Computed values

compound; space group; method; result
Al2PAs; P-6m2; r2SCAN; "volume of the unit cell 68.00 Å³; number of formula units Z 1; volume per atom 17.00 Å³"
W2NbGe2Si4; Fmm2; rSCAN; "cell volume (Z = 4) 516.0 Å³; volume per atom 14.33 Å³"
SrHgCd; P63/mmc; r2SCAN; unit cell volume (Z = 2) 173.5 Å³
RuPt2AgAl4; Pmmm; r2SCAN; "unit cell volume 115.1 Å³; number of atoms in the cell 8"